{"compound": "hexagonal Ni5Eu", "space_group": "P6/mmm", "method": "r²SCAN", "ε″ (interband, 3 eV)": 11, "ε″ (interband, 5 eV)": 5.5}
{"compound": "trigonal ZnAl2Fe9", "space_group": "P-3m1", "method": "r²SCAN", "lowest optical phonon frequency at Γ (imaginary shown as negative) [cm^-1]": 123.8}
{"compound": "monoclinic PdCu2F6", "space_group": "C2/c", "method": "r²SCAN", "remark": "has imaginary modes; without LO-TO splitting", "highest phonon wavenumber at q = 0 (without LO–TO splitting) [cm^-1]": 550}
{"compound": "monoclinic Ga3IrSc6", "space_group": "P21/m", "method": "r²SCAN", "nearest-neighbour Sc–Ir distance [Å]": 2.68, "nearest-neighbour Sc–Ga distance [Å]": 2.77}